Simulation summary

Calculations on ordered Ti2Hg0.5Cd0.5N (P-6m2, #187) with r²SCAN yield a plasma frequency of 3.88 eV, a rms Fermi velocity of 4.20 ×10⁵ m/s, a resistivity times mean free path of 14.6 ×10⁻¹⁶ Ω m², a lowest plasma frequency of 3.09 eV, a highest plasma frequency of 4.23 eV and a resistivity times mean free path along best axis of 12.1 ×10⁻¹⁶ Ω m².

Calculations on Fe1 Ni1 Zr6 (Amm2, #38) with r²SCAN yield a plasma frequency of 2.17 eV, a rms Fermi velocity of 1.87 ×10⁵ m/s, a resistivity times mean free path of 21.5 ×10⁻¹⁶ Ω m², a lowest plasma frequency of 1.42 eV, a highest plasma frequency of 3.06 eV and a resistivity times mean free path along best axis of 11.7 ×10⁻¹⁶ Ω m².

With r²SCAN, we obtain for Ga1 Ir1 Mn1 (Pnma, #62) a plasma frequency of 2.32 eV, a rms Fermi velocity of 2.94 ×10⁵ m/s, a resistivity times mean free path of 28.9 ×10⁻¹⁶ Ω m², a lowest plasma frequency of 1.70 eV, a highest plasma frequency of 3.20 eV and a resistivity times mean free path along best axis of 16.4 ×10⁻¹⁶ Ω m².

Calculations on As1 Ba7 Bi2 O2 (I4/mmm, #139) with r2SCAN+rVV10 yield a plasma frequency of 1.79 eV, a rms Fermi velocity of 3.26 ×10⁵ m/s, a resistivity times mean free path of 52.3 ×10⁻¹⁶ Ω m², a lowest plasma frequency of 1.12 eV, a highest plasma frequency of 2.05 eV and a resistivity times mean free path along best axis of 40.5 ×10⁻¹⁶ Ω m².

With r²SCAN, we obtain for Ga2 La3 Pd7 (I4/mmm, #139) a plasma frequency of 3.18 eV, a rms Fermi velocity of 4.26 ×10⁵ m/s, a resistivity times mean free path of 24.3 ×10⁻¹⁶ Ω m², a lowest plasma frequency of 3.08 eV, a highest plasma frequency of 3.37 eV and a resistivity times mean free path along best axis of 23.6 ×10⁻¹⁶ Ω m².

Calculations on Ba1 Bi12 Ir4 (Im-3, #204) with r2SCAN+rVV10 yield a plasma frequency of 2.34 eV, a rms Fermi velocity of 3.58 ×10⁵ m/s and a resistivity times mean free path of 37.5 ×10⁻¹⁶ Ω m².

Calculations on Co1 Cr8 (I4/mmm, #139) with r²SCAN yield a plasma frequency of 2.78 eV, a rms Fermi velocity of 2.60 ×10⁵ m/s, a resistivity times mean free path of 20.2 ×10⁻¹⁶ Ω m², a lowest plasma frequency of 2.74 eV, a highest plasma frequency of 2.87 eV and a resistivity times mean free path along best axis of 18.7 ×10⁻¹⁶ Ω m².

With r²SCAN, we obtain for ordered Zr0.25Ti0.75As (P3m1, #156) a plasma frequency of 2.49 eV, a rms Fermi velocity of 3.09 ×10⁵ m/s, a resistivity times mean free path of 26.0 ×10⁻¹⁶ Ω m², a lowest plasma frequency of 1.90 eV, a highest plasma frequency of 2.74 eV and a resistivity times mean free path along best axis of 22.5 ×10⁻¹⁶ Ω m².

With r²SCAN, we obtain for Pt4 Sc5 Si6 (Immm, #71) a plasma frequency of 2.24 eV, a rms Fermi velocity of 3.45 ×10⁵ m/s, a resistivity times mean free path of 37.8 ×10⁻¹⁶ Ω m², a lowest plasma frequency of 1.43 eV, a highest plasma frequency of 2.99 eV and a resistivity times mean free path along best axis of 23.9 ×10⁻¹⁶ Ω m².

With r²SCAN, we obtain for Au3 Sn6 Sr2 (P-62m, #189) a plasma frequency of 3.38 eV, a rms Fermi velocity of 5.91 ×10⁵ m/s, a resistivity times mean free path of 27.2 ×10⁻¹⁶ Ω m², a lowest plasma frequency of 2.98 eV, a highest plasma frequency of 4.07 eV and a resistivity times mean free path along best axis of 19.2 ×10⁻¹⁶ Ω m².

With r²SCAN, we obtain for ordered Hf0.5Zr1.5S3 (C2/m, #12) a plasma frequency of 3.85 eV, a rms Fermi velocity of 5.10 ×10⁵ m/s, a resistivity times mean free path of 17.9 ×10⁻¹⁶ Ω m², a lowest plasma frequency of 3.03 eV, a highest plasma frequency of 4.30 eV and a resistivity times mean free path along best axis of 15.0 ×10⁻¹⁶ Ω m².

With r²SCAN, we obtain for Fe4 Pt1 W1 (F-43m, #216) a plasma frequency of 3.65 eV, a rms Fermi velocity of 3.11 ×10⁵ m/s, a resistivity times mean free path of 12.0 ×10⁻¹⁶ Ω m² and a spin polarisation of current of 4 %.

With r²SCAN, we obtain for Ni3Cu2Ga2 (C2/m) a plasma frequency of 5.71 eV, a rms Fermi velocity of 5.48 ×10⁵ m/s, a resistivity times mean free path of 8.61 ×10⁻¹⁶ Ω m², a lowest plasma frequency of 4.85 eV, a highest plasma frequency of 6.39 eV and a resistivity times mean free path along best axis of 6.93 ×10⁻¹⁶ Ω m².

With r²SCAN, we obtain for Ag1 Al6 (R-3, #148) a plasma frequency of 8.77 eV, a rms Fermi velocity of 11.8 ×10⁵ m/s, a resistivity times mean free path of 8.11 ×10⁻¹⁶ Ω m², a lowest plasma frequency of 8.71 eV, a highest plasma frequency of 8.88 eV and a resistivity times mean free path along best axis of 7.85 ×10⁻¹⁶ Ω m².

With r²SCAN, we obtain for Ba4 O12 Sr1 Ta3 (Im-3m, #229) a plasma frequency of 2.07 eV, a rms Fermi velocity of 2.87 ×10⁵ m/s and a resistivity times mean free path of 35.0 ×10⁻¹⁶ Ω m².

With r²SCAN, we obtain for antiperovskite Lu3InN (Pm-3m, #221) a plasma frequency of 3.37 eV, a rms Fermi velocity of 4.87 ×10⁵ m/s and a resistivity times mean free path of 21.2 ×10⁻¹⁶ Ω m².

With r²SCAN, we obtain for As1 Mg1 Pd3 (C2/m, #12) a plasma frequency of 4.02 eV, a rms Fermi velocity of 5.05 ×10⁵ m/s, a resistivity times mean free path of 16.1 ×10⁻¹⁶ Ω m², a lowest plasma frequency of 3.15 eV, a highest plasma frequency of 4.68 eV and a resistivity times mean free path along best axis of 12.1 ×10⁻¹⁶ Ω m².

With r²SCAN, we obtain for P12 Ru19 Zr5 (P-62m, #189) a plasma frequency of 1.79 eV, a rms Fermi velocity of 1.91 ×10⁵ m/s, a resistivity times mean free path of 31.1 ×10⁻¹⁶ Ω m², a lowest plasma frequency of 1.01 eV, a highest plasma frequency of 2.76 eV and a resistivity times mean free path along best axis of 13.6 ×10⁻¹⁶ Ω m².

With r²SCAN, we obtain for Ga2 Mg3 (P4/mbm, #127) a plasma frequency of 6.92 eV, a rms Fermi velocity of 9.92 ×10⁵ m/s, a resistivity times mean free path of 10.9 ×10⁻¹⁶ Ω m², a lowest plasma frequency of 5.51 eV, a highest plasma frequency of 9.10 eV and a resistivity times mean free path along best axis of 6.96 ×10⁻¹⁶ Ω m².

With r²SCAN, we obtain for Au6 In2 La1 (Immm, #71) a plasma frequency of 4.26 eV, a rms Fermi velocity of 6.76 ×10⁵ m/s, a resistivity times mean free path of 19.5 ×10⁻¹⁶ Ω m², a lowest plasma frequency of 4.09 eV, a highest plasma frequency of 4.56 eV and a resistivity times mean free path along best axis of 16.7 ×10⁻¹⁶ Ω m².

With r²SCAN, we obtain for Ir5 Pt1 Rh4 (C2/m, #12) a plasma frequency of 7.47 eV, a rms Fermi velocity of 5.36 ×10⁵ m/s, a resistivity times mean free path of 5.07 ×10⁻¹⁶ Ω m², a lowest plasma frequency of 6.69 eV, a highest plasma frequency of 8.26 eV and a resistivity times mean free path along best axis of 4.11 ×10⁻¹⁶ Ω m².

Calculations on Ga5Al2 (P4/mbm) with r²SCAN yield a plasma frequency of 9.04 eV, a rms Fermi velocity of 12.4 ×10⁵ m/s, a resistivity times mean free path of 8.01 ×10⁻¹⁶ Ω m², a lowest plasma frequency of 8.94 eV, a highest plasma frequency of 9.09 eV and a resistivity times mean free path along best axis of 7.90 ×10⁻¹⁶ Ω m².

With r²SCAN, we obtain for Co1 V12 (R-3m, #166) a plasma frequency of 2.39 eV, a rms Fermi velocity of 1.94 ×10⁵ m/s, a resistivity times mean free path of 18.8 ×10⁻¹⁶ Ω m², a lowest plasma frequency of 2.38 eV, a highest plasma frequency of 2.40 eV and a resistivity times mean free path along best axis of 17.4 ×10⁻¹⁶ Ω m².

Calculations on Ag1 Au2 La4 Rh1 (R-3m, #166) with r²SCAN yield a plasma frequency of 4.10 eV, a rms Fermi velocity of 4.44 ×10⁵ m/s, a resistivity times mean free path of 13.9 ×10⁻¹⁶ Ω m², a lowest plasma frequency of 3.89 eV, a highest plasma frequency of 4.19 eV and a resistivity times mean free path along best axis of 13.3 ×10⁻¹⁶ Ω m².

With r²SCAN, we obtain for Ga1 Si3 Y2 (Imm2, #44) a plasma frequency of 4.52 eV, a rms Fermi velocity of 6.61 ×10⁵ m/s, a resistivity times mean free path of 17.6 ×10⁻¹⁶ Ω m², a lowest plasma frequency of 3.89 eV, a highest plasma frequency of 5.32 eV and a resistivity times mean free path along best axis of 13.6 ×10⁻¹⁶ Ω m².

With r²SCAN, we obtain for Au1 Ca2 Sn2 (C2/m, #12) a plasma frequency of 3.26 eV, a rms Fermi velocity of 6.15 ×10⁵ m/s, a resistivity times mean free path of 29.5 ×10⁻¹⁶ Ω m², a lowest plasma frequency of 2.51 eV, a highest plasma frequency of 3.99 eV and a resistivity times mean free path along best axis of 20.1 ×10⁻¹⁶ Ω m².

Calculations on Ca5 La1 Mg4 (P4/mmm, #123) with r²SCAN yield a plasma frequency of 3.23 eV, a rms Fermi velocity of 3.98 ×10⁵ m/s, a resistivity times mean free path of 21.1 ×10⁻¹⁶ Ω m², a lowest plasma frequency of 1.67 eV, a highest plasma frequency of 3.78 eV and a resistivity times mean free path along best axis of 16.1 ×10⁻¹⁶ Ω m².

With r²SCAN, we obtain for Co2 La4 Mg5 (P2/m, #10) a plasma frequency of 2.94 eV, a rms Fermi velocity of 3.41 ×10⁵ m/s, a resistivity times mean free path of 21.0 ×10⁻¹⁶ Ω m², a lowest plasma frequency of 2.56 eV, a highest plasma frequency of 3.41 eV and a resistivity times mean free path along best axis of 16.5 ×10⁻¹⁶ Ω m².

With r²SCAN, we obtain for In1 Mg2 Pd4 Sb1 (R-3m, #166) a plasma frequency of 6.18 eV, a rms Fermi velocity of 8.59 ×10⁵ m/s, a resistivity times mean free path of 11.6 ×10⁻¹⁶ Ω m², a lowest plasma frequency of 5.80 eV, a highest plasma frequency of 6.37 eV and a resistivity times mean free path along best axis of 10.9 ×10⁻¹⁶ Ω m².

Calculations on ZrCo5Zn7 (Imm2) with r²SCAN yield a plasma frequency of 3.11 eV, a rms Fermi velocity of 3.17 ×10⁵ m/s, a resistivity times mean free path of 19.1 ×10⁻¹⁶ Ω m², a lowest plasma frequency of 3.01 eV, a highest plasma frequency of 3.20 eV and a resistivity times mean free path along best axis of 18.6 ×10⁻¹⁶ Ω m².

Calculations on Be3 Fe1 Os2 (P63/mmc, #194) with r²SCAN yield a plasma frequency of 3.33 eV, a rms Fermi velocity of 2.54 ×10⁵ m/s and a resistivity times mean free path of 12.3 ×10⁻¹⁶ Ω m².

With r2SCAN+rVV10, we obtain for Cs1 Ni1 Se3 U1 (Cmcm, #63) a plasma frequency of 1.28 eV, a rms Fermi velocity of 2.39 ×10⁵ m/s, a resistivity times mean free path of 73.7 ×10⁻¹⁶ Ω m², a lowest plasma frequency of 0.09 eV, a highest plasma frequency of 2.04 eV and a resistivity times mean free path along best axis of 29.1 ×10⁻¹⁶ Ω m².